Calculated properties

The (110) surface of Co2PdAl3 in P4/mmm (7.9 Å film) was studied in GAM, where its work function equals 4.67 eV.
Within r2SCAN+rVV10, a (001)-oriented TaNiGe surface in Pnma (slab thickness = 3.6 Å) is found to have a work function of 4.19 eV.
a (110)-oriented Fe4Pt3Ni surface in P4/mmm (slab thickness = 5.6 Å) was studied in SOGGA, where its work function equals 4.99 eV.
a (10-11)-oriented Fe2Zn surface in P-3m1 was studied in r2SCAN meta-GGA, where its work function equals 3.93 eV.
The (110) surface of Zr2VN2 in C2/m (16.4 Å film) was studied in r2SCAN+SOC, where its work function equals 2.88 eV.
a (010)-oriented Ca2ZnSi3 surface in Fmmm (terminated by half a layer of Ca over ZnSi3) was studied in r2SCAN meta-GGA, where its work function equals 2.73 eV.
a (100)-oriented NpPd2Si2 surface in I4/mmm (slab thickness = 4.0 Å) was studied in PBEsol+SOC (remark: not the ground state), where its work function equals 4.25 eV.
Within r2SCAN meta-GGA, a (110)-oriented Ta5Mn3 surface in P4/mmm (without spin polarization) is found to have a work function of 4.57 eV.
a (110)-oriented SrSn surface in Cmcm (terminated by Sr over Sn) was studied in r2SCAN meta-GGA, where its work function equals 1.93 eV.
Within r2SCAN meta-GGA, a (101)-oriented SmRhSi3 surface in I4mm (terminated by Sm over Si) is found to have a work function of 2.46 eV.
Within r2SCAN meta-GGA, a (110)-oriented η-carbide-type Ti3Cu3O surface (terminated by half a layer of Cu over 2 Ti) is found to have a work function of 3.73 eV.
Within r2SCAN meta-GGA, a (10-11)-oriented TiNb3Be2B6 surface in P6/mmm is found to have a work function of 3.98 eV.
a (100)-oriented WZnAl2 surface in I-4m2 (slab thickness = 5.5 Å) was studied in r2SCAN+D3(BJ), where its work function equals 4.43 eV.
Within DFT (PBEsol), a (10-10)-oriented TiTaRe2 surface in R-3m is found to have a work function of 4.17 eV.
The (110) surface of Sc4Co7Ge6 in Im-3m (ending in 2 Co over 2 Ge) was studied in r2SCAN meta-GGA, where its work function equals 4.42 eV.
Within DFT-LDA, a (110)-oriented In2PSb surface in Amm2 (slab thickness = 6.4 Å) is found to have a work function of 4.42 eV.
Within r2SCAN meta-GGA, the (100) surface of Pd2MnIn in Fm-3m (ending in MnIn over 2 Pd) is found to have a work function of 3.93 eV.
Within r2SCAN meta-GGA, a (101)-oriented LaRu2GeP surface in I4mm (terminated by La over Ru) is found to have a work function of 2.45 eV.
Within HSE06 hybrid DFT, the (111) surface of RhPt3 in Pm-3m (6.7 Å film) is found to have a work function of 5.82 eV.
Within r2SCAN+rVV10, a (101)-oriented BeGeSb2 surface in I-42d (terminated by half a layer of Sb over Be) is found to have a work function of 4.45 eV.
Within r2SCAN meta-GGA, the (103) surface of Dy3SiS2 in Immm is found to have a work function of 3.05 eV.
The (103) surface of ZrS in I41md (ending in Zr over ZrS) was studied in r2SCAN meta-GGA, where its work function equals 3.84 eV.
Within r2SCAN meta-GGA, a (001)-oriented Sr8N4O surface in F-43m (slab thickness = 5.4 Å) is found to have a work function of 2.51 eV.
Within mBEEF, a (10-10)-oriented Sc2HfB6 surface in P6/mmm (slab thickness = 18.8 Å) is found to have a work function of 3.85 eV.
Within r2SCAN+rVV10, a (011)-oriented BaInSb surface in Pnma is found to have a work function of 2.51 eV.
a (211)-oriented MgPd4Au4 surface in I4/mmm was studied in r2SCAN meta-GGA, where its work function equals 4.85 eV.
The (110) surface of Gd2Ru2O7 in Fd-3m was studied in r2SCAN meta-GGA, where its work function equals 4.20 eV.
Within r2SCAN meta-GGA, a (103)-oriented Th5As4Se surface in Immm is found to have a work function of 2.92 eV.
The (001) surface of Sr3In5 in Cmcm (ending in SrIn over Sr) was studied in r2SCAN meta-GGA, where its work function equals 3.08 eV.
Within r2SCAN+rVV10, a (110)-oriented In3GaSb4 surface in P-43m is found to have a work function of 4.05 eV.
a (100)-oriented Ti2Ni2Ir2ZnAl surface in P-4m2 (terminated by TiNiIrZn over TiNiIrAl) was studied in r2SCAN meta-GGA, where its work function equals 4.39 eV.
a (100)-oriented B2 YMg surface in Pm-3m (terminated by Y over Mg) was studied in r2SCAN meta-GGA, where its work function equals 2.94 eV.